Computed values

| compound | space group | system | theory | remark | result |
|---|---|---|---|---|---|
| Y2O3 | - | Li migration by the interstitial mechanism, bixbyite, charge +1 | RPA+ on r2SCAN's orbitals | this method missed its lab check | 3D migration barrier 0.80 eV |
| MgHg3Se4 | #121 | hole carriers | HSE06 with spin–orbit coupling | - | S at carrier concentration 1e+18 cm⁻³ and T = 300 K 504 μV/K; S at carrier concentration 1e+19 cm⁻³ and T = 300 K 309 μV/K; S at carrier concentration 1e+20 cm⁻³ and T = 300 K 136 μV/K; S at carrier concentration 1e+21 cm⁻³ and T = 300 K 47 μV/K |
| amorphous SiO2 | - | Sn on Si's site, mean over sites | HSE06 | this method failed its lab check; a learned potential made the glass; HSE06 spreads holes too much in silica | U_eff (q = -1) 0.31 eV |
| MgZn2O3 | #119 | - | PBEsol | - | atomic volume 11.8 Å3/atom |